Simulation summary

r²SCAN gives TiPtAu2 (#123) a volume of the conventional unit cell of 65.99 Å³ and a number of formula units Z of 1.
r²SCAN gives K2BrClF2 (#107) a volume of the conventional unit cell of 275.1 Å³ and a number of formula units Z of 2.
PBEsol gives TiCuAl2 (#31) a volume of the conventional unit cell of 116.1 Å³, a number of atoms in the cell of 8 and a volume per atom of 14.52 Å³.
Stillinger-Weber (force field) gives ordered Cd0.5Zn0.5Se0.5Te0.5 (#156) a volume of the conventional unit cell of 112.3 Å³ and a number of atoms in the cell of 4.